Calculated properties

DFT-PBEsol run on SrLa2HfO6 in R-3 finished: volume of the conventional unit cell (hexagonal axes, Z = 3) = 467.5 Å³
DFT-PBEsol run on CoCu3Al2 in C2/m finished: unit-cell volume (Z = 2) = 148.9 Å³